crystal & symmetry & functional & result \\
\hline
SnTi2PbO6 & Fm-3m & PBE+U & unit-cell volume 507.0 Å³; number of atoms in the cell 40 \\
ZrAl2BaO6 & P4/mmm & optB88-vdW & unit-cell volume 106.3 Å³; number of formula units Z 1 \\
Cu3Ru2 & I4/mmm & DFT (r2SCAN) & unit-cell volume 124.7 Å³; number of formula units Z 2; volume per atom 12.47 Å³ \\
AlFeLa2O6 & P4/mmm & DFT (PBEsol) & unit-cell volume 108.8 Å³; number of formula units Z 1; volume per atom 10.88 Å³ \\
Hf3Pt2PdAl3 & P-62m & SevenNet-l3i5 (machine-learned potential) & unit-cell volume 158.3 Å³; number of formula units Z 1 \\
PdRhTa2 & P4/mmm & SOGGA11 & unit-cell volume (4 atoms) 64.83 Å³ \\
Pb2RhHf6 & P-62m & DFT (PBEsol) & unit-cell volume (9 atoms) 189.6 Å³; volume per atom 21.07 Å³ \\
YBH4Br2 & C2/m & r2SCAN+rVV10 & unit-cell volume 565.4 Å³; number of atoms in the cell 32 \\